Computed values

Q: What does r2SCAN+rVV10 give for triclinic ScAl4Bi4 (space group P1)?
A: The unit-cell volume is 1824 Å³ and the number of atoms in the cell is 72.

Q: What does r2SCAN give for cubic MgCu4Zn (space group F-43m)?
A: The unit-cell volume is 320.6 Å³, the number of atoms in the cell is 24 and the volume per atom is 13.36 Å³.

Task: estimate the HSEsol result for triclinic Mo4Cr (space group P-1).
Answer: unit-cell volume (Z = 1) 71.79 Å³

Q: What does r2SCAN give for ZrGaSe (space group P4/nmm)?
A: The unit-cell volume is 116.3 Å³ and the number of formula units Z is 2.

Q: What does r2SCAN+rVV10 give for tetragonal Y4Ir3Cl2 (space group I4/mmm)?
A: The unit-cell volume (18 atoms) is 374.0 Å³ and the volume per atom is 20.78 Å³.

Task: estimate the r2SCAN result for YZrPt2 (space group P4/mmm).
Answer: unit-cell volume (4 atoms) 80.58 Å³

Q: What does LDA give for trigonal YGaAl2N4 (space group P3m1)?
A: The unit-cell volume (Z = 1) is 96.59 Å³.

Task: estimate the PET-OMat-S (machine-learned potential) result for monoclinic TaNb5N3 (space group Cm).
Answer: unit-cell volume (18 atoms) 247.3 Å³ and volume per atom 13.74 Å³

Task: estimate the r2SCAN result for orthorhombic SrZn3Al2 (space group Cmcm).
Answer: unit-cell volume 468.7 Å³, number of atoms in the cell 24 and volume per atom 19.53 Å³

Task: estimate the HSE06 result for triclinic CuFeBr2I2 (space group P1).
Answer: unit-cell volume 221.2 Å³ and number of formula units Z 1

Q: What does PBE give for proustite silver thioarsenite?
A: The unit-cell volume (hexagonal axes, 42 atoms) is 959.3 Å³.

Task: estimate the PBEsol result for monoclinic AlGaP2O8 (space group C2).
Answer: unit-cell volume 352.3 Å³, number of formula units Z 2 and volume per atom 14.68 Å³

Task: estimate the PBE result for B1 silver(I) chloride.
Answer: unit-cell volume (Z = 4) 176.1 Å³ and volume per atom 22.01 Å³

Q: What does r2SCAN give for trigonal ZnAlPS (space group P3m1)?
A: The unit-cell volume (12 atoms) is 241.3 Å³.

Q: What does r2SCAN give for hexagonal ScAl3C3 (space group P63/mmc)?
A: The unit-cell volume is 162.1 Å³ and the number of formula units Z is 2.

Task: estimate the r2SCAN result for cubic Nb2Ni21Be6 (space group Fm-3m).
Answer: unit-cell volume (Z = 4) 1194 Å³